Crystal & Symmetry & Case & Functional & Remark & Result \\
\hline
lanthanum gold antimonide LaAuSb & P6₃/mmc & - & r²SCAN + SOC & The undoped crystal's own electrons and holes change the coefficient by 10 μV/K or more up to 10²⁰ per cm³ at 300 K, up to 10²⁰ at 600 K and up to 10²⁰ at 900 K, and the second set's often at heavier doping and lower temperature too. Those values, of which some even have their sign reversed, hang on the overlap, and on giving electrons and holes the same relaxation time. r2SCAN can close a real gap & undoped Seebeck coefficient with scattering by density of states (900 K) 16 μV/K \\
Mn2CoZn & P4mm & -1.5% biaxial strain in the (100) plane & DFT (r2SCAN) & - & lowest optical phonon at the zone centre (negative if imaginary) 167.6 cm⁻¹ \\
zircon-type YAsO₄ & - & temperature: 300 & DFT (r2SCAN) & - & lattice thermal conductivity in its best direction at 300 K by the Boltzmann equation in r2SCAN 17.68 W/(m K); mean lattice thermal conductivity with one isotope of each element at 300 K by the Boltzmann equation in r2SCAN 13.30 W/(m K); share of the heat-carrying phonons' scattering that is by four-phonon collisions at 300 K by the Boltzmann equation in r2SCAN 6.1 %; free path beyond which half of the heat is carried at 300 K by the Boltzmann equation in r2SCAN 35.5 nm; lattice thermal conductivity along a at 300 K by the Boltzmann equation in r2SCAN 11.09 W/(m K); lattice thermal conductivity along b at 300 K by the Boltzmann equation in r2SCAN 11.09 W/(m K) \\
yttrium bismuth iodide YBiI₆ & C2 & - & r²SCAN+rVV10 & - & elastic constant (C44) 5.2 GPa; elastic constant (C55) 5.0 GPa; elastic constant (C66) 7.8 GPa; elastic constant (C15) 0.4 GPa; elastic constant (C25) -0.6 GPa; elastic constant (C35) -0.3 GPa \\